{"formula": "Al2IrHf", "sg": "Cmcm", "xc": "DFT (r2SCAN)", "reflectance (450 nm) [%]": 47, "reflectance (550 nm) [%]": 53, "reflectance (633 nm) [%]": 55, "reflectance (650 nm) [%]": 56}
{"formula": "Zn6PtSr", "sg": "P4/mmm", "xc": "DFT (r2SCAN)", "reflectance (450 nm) [%]": 62, "reflectance (550 nm) [%]": 76, "reflectance (633 nm) [%]": 78, "reflectance (650 nm) [%]": 78}
{"formula": "In3Pd4Mn", "sg": "P4/mmm", "xc": "DFT (r2SCAN)", "reflectance (450 nm) [%]": 46, "reflectance (550 nm) [%]": 42, "reflectance (633 nm) [%]": 47, "reflectance (650 nm) [%]": 51}
{"formula": "FePd5", "sg": "P-62m", "xc": "DFT (r2SCAN)", "reflectance (450 nm) [%]": 63, "reflectance (550 nm) [%]": 64, "reflectance (633 nm) [%]": 66, "reflectance (650 nm) [%]": 66}
{"formula": "PtPr", "sg": "Pnma", "xc": "DFT (r2SCAN)", "reflectance (450 nm) [%]": 51, "reflectance (550 nm) [%]": 46, "reflectance (633 nm) [%]": 42, "reflectance (650 nm) [%]": 42}
{"formula": "LaMg11Zn", "sg": "C2/m", "xc": "DFT (r2SCAN)", "reflectance (450 nm) [%]": 75, "reflectance (550 nm) [%]": 76, "reflectance (633 nm) [%]": 78, "reflectance (650 nm) [%]": 78}
{"formula": "TiIrZn", "sg": "Cmcm", "xc": "DFT (r2SCAN)", "reflectance (450 nm) [%]": 49, "reflectance (550 nm) [%]": 47, "reflectance (633 nm) [%]": 47, "reflectance (650 nm) [%]": 47}
{"formula": "KSrReH9", "sg": "Pnma", "xc": "DFT (r2SCAN)", "reflectance (450 nm) [%]": 10, "reflectance (550 nm) [%]": 18, "reflectance (633 nm) [%]": 19, "reflectance (650 nm) [%]": 22}
{"formula": "NiSrPN", "sg": "P4/nmm", "xc": "DFT (r2SCAN)", "reflectance (450 nm) [%]": 25, "reflectance (550 nm) [%]": 23, "reflectance (633 nm) [%]": 17, "reflectance (650 nm) [%]": 15}
{"formula": "Cr2MoGe", "sg": "P4_2/mmc", "xc": "DFT (r2SCAN)", "reflectance (450 nm) [%]": 53, "reflectance (550 nm) [%]": 55, "reflectance (633 nm) [%]": 56, "reflectance (650 nm) [%]": 56}
{"formula": "FeVB3", "sg": "Cmcm", "xc": "DFT (r2SCAN)", "reflectance (450 nm) [%]": 49, "reflectance (550 nm) [%]": 50, "reflectance (633 nm) [%]": 54, "reflectance (650 nm) [%]": 54}
{"formula": "Ca5Ga", "sg": "P4/mmm", "xc": "DFT (r2SCAN)", "reflectance (450 nm) [%]": 53, "reflectance (550 nm) [%]": 69, "reflectance (633 nm) [%]": 74, "reflectance (650 nm) [%]": 74}
{"formula": "GaAuCa", "sg": "P-6m2", "xc": "DFT (r2SCAN)", "reflectance (450 nm) [%]": 56, "reflectance (550 nm) [%]": 52, "reflectance (633 nm) [%]": 73, "reflectance (650 nm) [%]": 73}
{"formula": "Zn3NiMg2", "sg": "R-3m", "xc": "DFT (r2SCAN)", "reflectance (450 nm) [%]": 62, "reflectance (550 nm) [%]": 65, "reflectance (633 nm) [%]": 61, "reflectance (650 nm) [%]": 61}
{"formula": "AuNiMg2N", "sg": "P4/mmm", "xc": "DFT (r2SCAN)", "reflectance (450 nm) [%]": 57, "reflectance (550 nm) [%]": 59, "reflectance (633 nm) [%]": 59, "reflectance (650 nm) [%]": 59}
{"formula": "skutterudite Pt4LaGe12", "xc": "DFT (r2SCAN)", "reflectance (450 nm) [%]": 53, "reflectance (550 nm) [%]": 48, "reflectance (633 nm) [%]": 45, "reflectance (650 nm) [%]": 44}
{"formula": "Zn6Sc2La", "sg": "P6/mmm", "xc": "DFT (r2SCAN)", "reflectance (450 nm) [%]": 53, "reflectance (550 nm) [%]": 51, "reflectance (633 nm) [%]": 59, "reflectance (650 nm) [%]": 60}
{"formula": "Pt3Te8", "sg": "R-3", "xc": "r2SCAN+rVV10", "reflectance (450 nm) [%]": 53, "reflectance (550 nm) [%]": 53, "reflectance (633 nm) [%]": 57, "reflectance (650 nm) [%]": 58}
{"formula": "InRh6La12", "sg": "Im-3", "xc": "DFT (r2SCAN)", "reflectance (450 nm) [%]": 49, "reflectance (550 nm) [%]": 54, "reflectance (633 nm) [%]": 56, "reflectance (650 nm) [%]": 57}
{"formula": "AgPd5Y2", "sg": "Pbam", "xc": "DFT (r2SCAN)", "reflectance (450 nm) [%]": 57, "reflectance (550 nm) [%]": 54, "reflectance (633 nm) [%]": 52, "reflectance (650 nm) [%]": 52}
{"formula": "Ir2AgZn9", "sg": "P4/mmm", "xc": "DFT (r2SCAN)", "reflectance (450 nm) [%]": 51, "reflectance (550 nm) [%]": 62, "reflectance (633 nm) [%]": 68, "reflectance (650 nm) [%]": 69}
{"formula": "AuPd", "sg": "P2/m", "xc": "DFT (r2SCAN)", "reflectance (450 nm) [%]": 52, "reflectance (550 nm) [%]": 57, "reflectance (633 nm) [%]": 61, "reflectance (650 nm) [%]": 61}
{"formula": "In7Cu2Ca3", "sg": "R-3m", "xc": "DFT (r2SCAN)", "reflectance (450 nm) [%]": 62, "reflectance (550 nm) [%]": 63, "reflectance (633 nm) [%]": 66, "reflectance (650 nm) [%]": 66}
{"formula": "Pd3Rh2Y", "sg": "Cmmm", "xc": "DFT (r2SCAN)", "reflectance (450 nm) [%]": 61, "reflectance (550 nm) [%]": 64, "reflectance (633 nm) [%]": 66, "reflectance (650 nm) [%]": 66}
{"formula": "Zn8Cu4La", "sg": "I4/mmm", "xc": "DFT (r2SCAN)", "reflectance (450 nm) [%]": 64, "reflectance (550 nm) [%]": 66, "reflectance (633 nm) [%]": 65, "reflectance (650 nm) [%]": 65}
{"formula": "Ti2CrIn", "sg": "P4/mmm", "xc": "DFT (r2SCAN)", "reflectance (450 nm) [%]": 54, "reflectance (550 nm) [%]": 55, "reflectance (633 nm) [%]": 52, "reflectance (650 nm) [%]": 51}
{"formula": "SnIn3Ba", "sg": "Imm2", "xc": "DFT (r2SCAN)", "reflectance (450 nm) [%]": 64, "reflectance (550 nm) [%]": 61, "reflectance (633 nm) [%]": 60, "reflectance (650 nm) [%]": 59}
{"formula": "SnZnMg14", "sg": "Amm2", "xc": "DFT (r2SCAN)", "reflectance (450 nm) [%]": 89, "reflectance (550 nm) [%]": 88, "reflectance (633 nm) [%]": 88, "reflectance (650 nm) [%]": 88}
{"formula": "Pd2Pt5P2", "sg": "P-1", "xc": "DFT (r2SCAN)", "reflectance (450 nm) [%]": 52, "reflectance (550 nm) [%]": 56, "reflectance (633 nm) [%]": 58, "reflectance (650 nm) [%]": 59}
{"formula": "CuTbGe", "sg": "P6_3mc", "xc": "DFT (r2SCAN)", "reflectance (450 nm) [%]": 37, "reflectance (550 nm) [%]": 52, "reflectance (633 nm) [%]": 63, "reflectance (650 nm) [%]": 63}
{"formula": "V3Ta3Sb2", "sg": "R32", "xc": "DFT (r2SCAN)", "reflectance (450 nm) [%]": 55, "reflectance (550 nm) [%]": 57, "reflectance (633 nm) [%]": 60, "reflectance (650 nm) [%]": 60}
{"formula": "RhRuLaP2", "sg": "I-4m2", "xc": "DFT (r2SCAN)", "reflectance (450 nm) [%]": 48, "reflectance (550 nm) [%]": 45, "reflectance (633 nm) [%]": 49, "reflectance (650 nm) [%]": 48}